First-principles data

formula & space group & expt. & method & result \\
\hline
Mg1 Se8 V4 & C2/m & - & r²SCAN & energy of cohesion 4.12 eV atom⁻¹; calculated density 5.18 g cm⁻³ \\
Cl6 I5 Sb1 & P-1 & - & r2SCAN+rVV10 & energy of cohesion 2.00 eV atom⁻¹; calculated density 3.78 g cm⁻³; formation energy with SOC -0.504 eV atom⁻¹ \\
Bi4 Po3 Se3 & Cm & - & r2SCAN+rVV10 & energy of cohesion 2.88 eV atom⁻¹; calculated density 8.58 g cm⁻³; formation energy with SOC -0.222 eV atom⁻¹ \\
hcp La & P63/mmc & La (double hcp, P63/mmc): density 6.2 g/cm³ (298 K); La (hexagonal, P63/mmc): cohesive energy 4.47 eV per atom & r²SCAN & energy of cohesion 3.90 eV atom⁻¹; calculated density 6.08 g cm⁻³ \\
I12 Np1 Se2 & R-3m & - & r2SCAN+rVV10 & energy of cohesion 2.18 eV atom⁻¹; calculated density 4.22 g cm⁻³; formation energy with SOC -0.327 eV atom⁻¹ \\
Np1 S4 Sr2 & Pbam & - & r2SCAN+rVV10 & energy of cohesion 5.22 eV atom⁻¹; calculated density 4.85 g cm⁻³; formation energy with SOC -2.226 eV atom⁻¹ \\
Cl3 Eu5 O10 Se2 & C2/m & - & r²SCAN & energy of cohesion 4.83 eV atom⁻¹; calculated density 5.80 g cm⁻³ \\
N6 Na3 Np2 Pa1 & C2/m & - & r²SCAN & energy of cohesion 5.15 eV atom⁻¹; calculated density 7.79 g cm⁻³; formation energy with SOC -1.239 eV atom⁻¹ \\
ordered Cs0.5Li0.5Te & I-42d & - & r2SCAN+rVV10 & energy of cohesion 2.80 eV atom⁻¹; calculated density 4.06 g cm⁻³; formation energy with SOC -0.942 eV atom⁻¹ \\
ordered Sn0.5Ge0.5S0.5Te0.5 & Cm & - & AFQMC & energy of cohesion 3.468 eV atom⁻¹ \\
Na3LiU3Se8 & R-3m & - & r2SCAN+rVV10 & energy of cohesion 4.46 eV atom⁻¹; calculated density 5.93 g cm⁻³; formation energy with SOC -1.481 eV atom⁻¹ \\
BaSr4Au2 & P21/m & - & r²SCAN & energy of cohesion 2.74 eV atom⁻¹; calculated density 5.06 g cm⁻³; formation energy with SOC -0.455 eV atom⁻¹ \\
Cs1 I6 In2 Np1 & R3 & - & r2SCAN+rVV10 & energy of cohesion 3.04 eV atom⁻¹; calculated density 4.69 g cm⁻³; formation energy with SOC -1.035 eV atom⁻¹ \\
La2Y & Pnma & - & r²SCAN & energy of cohesion 3.98 eV atom⁻¹; calculated density 5.47 g cm⁻³ \\